{"compound": "tetragonal Ag2MnSiS4", "space_group": "#121", "method": "DFT-HSE06", "calculated smallest direct gap [eV]": 2.71}
{"compound": "cubic NbFeIrGa", "space_group": "#216", "method": "DFT-r2SCAN", "net magnetization [μB/atom]": 0.0}
{"compound": "LaNi2(111) covered by Rh(111)", "method": "r2SCAN+rVV10", "minimum distance across the interface d_min [Å]": 2.56, "contact potential V_c [eV]": 1.91}
{"compound": "orthorhombic Nb3GaC", "space_group": "#63", "system": "Hf on the Nb site (14-fold site), 1 out of 18", "method": "r2SCAN+rVV10+SOC", "remark": "doubtful: it includes the strain energy of another functional's geometry", "substitutional energy [eV]": -0.3}
{"compound": "3R-AgScO2", "method": "Boltzmann equation in the hybrid HSE06", "HSE06 Boltzmann-transport lattice thermal conductivity anisotropy (highest/lowest direction) at 300 K": 1.47, "lowest directional lattice thermal conductivity at 300 K from the Boltzmann transport equation with HSE06 [W/m·K]": 21.70, "mean fractional phonon linewidth ⟨Γ/ω⟩ at T = 300 K from HSE06 [%]": 2.0, "orientationally averaged κ_ph at T = 300 K from the BTE with HSE06 force constants [W/m·K]": 25.12}
{"compound": "Sr2CdZnO2Se2", "space_group": "P3m1", "system": "on the lattice of Sr2CdZnO2S2", "method": "DFT-HSE06", "CBM effective mass [m_0]": 0.23}
{"compound": "orthorhombic KNa5Te3", "space_group": "#63", "method": "r2SCAN+rVV10", "calculated smallest direct gap [eV]": 2.49, "calculated band gap in the presence of spin-orbit coupling [eV]": 2.27}
{"compound": "orthorhombic RbLiO", "space_group": "#62", "method": "DFT-HSE06", "remark": "doubtful: it includes the strain energy of another functional's geometry", "formation enthalpy [eV per atom]": -1.4}
{"compound": "PtAgC", "space_group": "P-3m1", "method": "DFT-r2SCAN", "average volume per atom [A^3/atom]": 14}
{"compound": "monoclinic La6Ge2Se3S", "space_group": "#12", "method": "r2SCAN+rVV10", "bare conduction-electron plasma energy E_p [eV]": 3.37, "lowest of the three principal unscreened plasma energies [eV]": 3.26, "lowest plasmon energy [eV]": 11.75, "solar absorptivity of the opaque material [%]": 65, "luminous transmittance T_lum for a 10 nm thin film [%]": 54, "spectral width of the hyperbolic regime [eV]": 0.00}
{"compound": "Fe2VSe4", "space_group": "Cm", "method": "r2SCAN+rVV10", "bulk interlayer spacing [Å]": 6.46, "shortest interatomic distance between layers [Å]": 3.58}
{"compound": "cubic (NH4)2ReBr6", "space_group": "#225", "method": "r2SCAN+rVV10", "band gap pressure coefficient [meV/GPa]": -96.7, "calculated change in band gap per unit volumetric strain [eV]": 2.01, "calculated dE_g^dir/d ln V [eV]": 1.63, "volume dependence of the magnetic moment, ∂ln m/∂ln V": 0.12, "bulk modulus B [GPa]": 20.8}